Al2Ga2O9Sb2 (space group Pbam), temp. 300 K by DFT-r2SCAN → thermal-conductivity-weighted median phonon group velocity 3.2 km s⁻¹
β-silicon nitride, B_Si–Hf_Si pair by PBE0 (remark: some electrons of B_Si–Hf_Si(-2) may be the host's own) → binding energy E_b ((B_Si–Hf_Si)^{2-} from B_Si^{-} + Hf_Si^{-}, energy released on pairing) -0.05 eV
B3Co2NiTaW2 (space group Pnma), (110)-oriented surface, non-spin-polarized by DFT-r2SCAN → specific surface energy 3.66 J m⁻²
Cs2N2Se (space group R-3m) by DFT-HSE06 (remark: without LO-TO splitting) → highest Γ-point phonon frequency 2473 cm⁻¹